Q: What does Boltzmann equation in r2SCAN+U give for As3 Cu2 O12 Zn3 (#15) (temperature: 300) (remark: without scattering by spins)?
A: The directionally averaged κL at room temperature (BTE, r2SCAN+U) is 2.22 W/m·K, the minimum over directions of the lattice thermal conductivity κl at room temperature from Boltzmann transport using r2SCAN with a Hubbard U correction is 1.72 W/m·K and the lattice thermal conductivity anisotropy κ_max/κ_min at room temperature (r2SCAN+U, BTE) is 1.71.